{"compound": "zinc monoxide (ZnO)", "space_group": "F-43m", "system": "uniaxial strain ε = +1.2% along [001]", "method": "HSE06 hybrid DFT", "crystallographic density Dx [g/cm³]": 5.653, "mean nearest-neighbour distance [Å]": 1.980, "shortest bond length from O to its first coordination sphere [Å]": 1.980, "first-shell O bond distance (max.) [Å]": 1.980, "average Poisson strain [%]": -0.509, "experiment": "unstrained ZnO (P63mc): density 5.6 g/cm³ (pigment)"}
{"compound": "intermetallic La3Pd3Cu2", "space_group": "Cmcm", "method": "r2SCAN meta-GGA", "crystallographic density Dx [g/cm³]": 7.99, "energy relative to competing phases [meV per atom]": 41, "E_coh [eV atom⁻¹]": 4.59, "DOS(EF) [per eV per atom]": 0.54}
{"compound": "KPt2O3", "space_group": "R-3m", "method": "optB86b-vdW", "crystallographic density Dx [g/cm³]": 7.65, "energy relative to competing phases [meV per atom]": 78}
{"compound": "amorphous In53Ga18Zn15Sn14 oxide", "method": "r2SCAN+rVV10", "remark": "a learned potential made the glass", "mass density ρm [g/cm³]": 6.49}
{"compound": "Ba3Nb2O7 (barium niobium oxide)", "space_group": "Cmmm", "method": "r2SCAN+rVV10", "crystallographic density Dx [g/cm³]": 6.52}
{"compound": "YAgOTe", "space_group": "P4/nmm", "method": "r2SCAN meta-GGA", "crystallographic density Dx [g/cm³]": 6.92, "energy relative to competing phases [meV per atom]": 36, "E_coh [eV atom⁻¹]": 5.06}
{"compound": "Al2Si8C7N3", "space_group": "P-4m2", "method": "r2SCAN meta-GGA", "crystallographic density Dx [g/cm³]": 3.29, "E_coh [eV atom⁻¹]": 6.17, "DOS(EF) [per eV per atom]": 0.073}
{"compound": "Cu2NiSbS4", "space_group": "I-42m", "method": "r2SCAN meta-GGA", "crystallographic density Dx [g/cm³]": 4.70}